Computed values

Cu₂Na₂SeS (space group No. 187)
functional: DFT-r2SCAN
volume of the conventional unit cell: 112.9 Å³
number of formula units Z: 1

intermetallic MgAg₂ (space group No. 12)
functional: DFT-PBE
unit cell volume: 220.7 Å³
number of formula units Z: 4

titanium platinum silicide (Ti₃PtSi₄) (space group No. 6)
functional: MACE-MPA-0 (machine-learned potential)
cell volume: 117.0 Å³
number of atoms in the cell: 8

tetrapalladium sulfide (space group No. 114)
functional: PET-MAD-S 1.6 (machine-learned potential)
volume of the unit cell (10 atoms): 150.0 Å³
volume per atom: 15.00 Å³